{"compound": "P63/mmc SrAgP(10-10) on F-43m GaAs(110)", "method": "r2SCAN+rVV10 with HSE06 band edges", "hole barrier from SrAgP into GaAs [eV]": 0.532, "electron barrier from GaAs into SrAgP [eV]": 0.169}
{"compound": "orthorhombic La2AlSi3", "space_group": "No. 44", "method": "DFT (r2SCAN)", "net spin moment [μB/atom]": 0.00}
{"compound": "CdZn3S2Se2", "space_group": "Amm2", "method": "DFT (PBEsol)", "remark": "doubtful", "ε(0)": 10.1}
{"compound": "tetragonal HfRh5P", "space_group": "No. 123", "method": "DFT (r2SCAN)", "wavelength of the reflectance dip [nm]": 630, "reflectance at the dip [%]": 49}